Compound & Symmetry & Method & Result \\
\hline
intermetallic Hf₂Fe₂Cu & C2/c & DFT-r2SCAN & calculated density 11.77 g cm⁻³; mean distance to the closest neighbouring atom 2.388 Å; a 8.800 Å; cell length b 4.895 Å; unit cell dimension c 7.273 Å; β (conventional cell) 106.5 ° \\
HfTiAsP & P-6m2 & DFT-PBEsol & c33 246.4 GPa; c44 139.4 GPa; polycrystalline Poisson's ratio ν (Hill average) 0.244; polycrystalline P-wave velocity 5.662 km/s; polycrystalline transverse sound velocity 3.293 km/s; elastic-constant Debye temperature TD 422.9 K \\